Simulation summary

r2SCAN+rVV10 run on TiB2(10-12) (P6/mmm) on AuSn(10-11) (P63/mmc), coincidence cell 2 finished: d_min (film–substrate) = 2.15 Å
r2SCAN+rVV10 run on AlGa3N4(010) (Cm) [wurtzite (11-20)] on Bi2O2Se(112) (I4/mmm) finished: ideal work of separation (W_sep) = 0.852 J m⁻², d_min (film–substrate) = 1.76 Å, dipole potential step across the interface = 0.751 eV
r2SCAN run on Ag3Cu3P2S8 (space group P1) finished: Fröhlich coupling constant αh = 0.61, Frohlich parameter (electron) = 0.33
r2SCAN run on K2U3O8(SeO3)2 (space group P-1) finished: energy above the convex hull = 0.0 meV/atom, cohesive energy = 5.50 eV atom⁻¹, mass density = 5.36 g/cm³, formation energy E_f calculated with spin–orbit coupling (SOC) = -2.522 eV atom⁻¹
DD-RSH-CAM run on SrSnS3 (space group Pnma), S monovacancy (V(S)), site 4c at 0.35 0.25 0.5 (remark: further charges may be stable) finished: (0/2+) thermodynamic transition level above the valence band edge = 1.44 eV, (0/2+) thermodynamic transition level below the conduction band edge = 0.48 eV
r2SCAN run on YSc6S8 (space group Fm-3m) finished: temperature coefficient of resistance (TCR) at room temperature = 0.37 % per K, 77 K resistivity = 4.7 micro-ohm cm, lowest 8 nm nanowire resistivity among the three axes at room temperature = 44 micro-ohm cm, 300 K current-weighted mean free path of conduction electrons = 4.7 nm, transport relaxation time τtr (Drude model, 300 K) = 7.3 fs, κe (Wiedemann–Franz, 300 K) = 22 W m-1 K-1
r2SCAN run on Ca3Cu2Ag4 (space group C2/m) finished: spectral extent of optical hyperbolicity = 0.00 eV, average interband dielectric loss factor ε″ over the 800–2500 nm band = 25
strained cells' levels (r2SCAN, without spin-orbit coupling) run on wurtzite magnesium selenide (space group P63mc) finished: deformation potential Ξ of the conduction band = 3.2 eV
r2SCAN+rVV10 run on Ba3SiF (space group C2/m) finished: elastic modulus c44 = 12.6 GPa, elastic modulus c55 = 5.9 GPa, elastic modulus c66 = 13.6 GPa, elastic modulus c15 = -2.2 GPa, elastic modulus c25 = 3.6 GPa, elastic modulus c35 = 0.5 GPa
r2SCAN run on FeGa3 (space group P42/mnm) finished: elastic modulus c11 = 219 GPa, elastic modulus c12 = 71.8 GPa, elastic modulus c13 = 82.2 GPa, elastic modulus c33 = 161 GPa, elastic modulus c44 = 89.5 GPa, elastic modulus c66 = 88.8 GPa
LDA run on NbPdSi (space group P-62m) (remark: doubtful: it includes the strain energy of another functional's geometry) finished: ΔEf = -0.7 eV atom⁻¹
r2SCAN run on Hf2TaMn3 (space group P-3m1) finished: magnetic moment = 0.2 Bohr magnetons per atom
r2SCAN+rVV10 run on magnesium indium selenide (MgIn2Se4) (space group R-3m) finished: square root of the per-axis mean-square displacement (MSD) of Mg at 298 K = 0.134 Å, square root of the per-axis mean-square displacement (MSD) of In at 298 K = 0.118 Å, square root of the per-axis mean-square displacement (MSD) of Se at 298 K = 0.116 Å
r2SCAN+rVV10 run on C10H10Fe2O6Se2Sn (space group P-1) finished: 3d orbital population per Fe atom (occupied states) = 6.9, occupied Fe 3d band center relative to the valence band maximum = -1.77 eV, 5s orbital population per Sn atom (occupied states) = 1.0, occupied Sn 5s band center relative to the valence band maximum = -6.86 eV, 5p orbital population per Sn atom (occupied states) = 1.7, occupied Sn 5p band center relative to the valence band maximum = -2.52 eV
r2SCAN run on Ti4NbN (space group C2/c) finished: V/N = 15 Å3/atom
r2SCAN+rVV10 run on niobium disulphide (NbS2) (space group R-3m) finished: real permittivity ε′ at 633 nm = -0.49, imaginary dielectric function ε2(633 nm) = 5.0